| Compound | Space group | Case | Theory | Electronic specific heat coefficient [mJ/(mol K²)] | experiment |
|---|---|---|---|---|---|
| hcp cobalt (Co) | P63/mmc, no. 194 | uniaxially strained by +1% along [1-100] | PBEsol+DMFT | 13.17 | unstrained Co (P63/mmc): Sommerfeld coefficient 4.73 mJ/(mol K²) (low-temperature specific heat) |